First-principles data

Task: estimate the SevenNet-0 (machine-learned potential) result for TiO₂(B) (C2/m).
Answer: cell volume V (Z = 8) 293.3 Å³

Q: What does rVV10 give for MoW₂ZrS₆Te₂ (Imm2)?
A: The cell volume V is 518.5 Å³, the number of formula units Z is 2 and the volume per atom is 21.60 Å³.

Task: estimate the r²SCANh result for K₂Ga₂Te₃ (R32).
Answer: cell volume V (hexagonal axes, Z = 6) 1451 Å³

Task: estimate the r2SCAN meta-GGA result for Mg2PdAl (P63/mmc).
Answer: cell volume V (Z = 2) 144.1 Å³

Task: estimate the PET-OMat-S (machine-learned potential) result for CaNi₂Pd₂In₆ (Amm2).
Answer: cell volume V (Z = 2) 447.2 Å³

Task: estimate the PET-MAD-S 1.6 (machine-learned potential) result for CaAg₂SnSe₄ (I4̄).
Answer: cell volume V 473.3 Å³ and number of atoms in the cell 16

Q: What does r2SCAN meta-GGA give for Ba₃NiRu₂Ir₃As₆ (F222)?
A: The cell volume V is 1281 Å³ and the number of formula units Z is 4.

Task: estimate the r²SCAN+U result for TlBa₂LaCu₂O₇ (Pmm2).
Answer: cell volume V 195.0 Å³, number of atoms in the cell 13 and volume per atom 15.00 Å³

Q: What does r2SCAN meta-GGA give for Mg₂Nb₂O₇ (C2/m)?
A: The cell volume V (22 atoms) is 296.8 Å³.

Q: What does MEAM (force field) give for CoCu (P-6m2)?
A: The cell volume V (Z = 1) is 23.22 Å³ and the volume per atom is 11.61 Å³.

Task: estimate the HSEsol result for K₃AgCl₆ (P2₁/c).
Answer: cell volume V (Z = 2) 577.4 Å³

Q: What does r²SCAN+D3(BJ) give for In₂NP (P6̄m2)?
A: The cell volume V (Z = 1) is 98.86 Å³.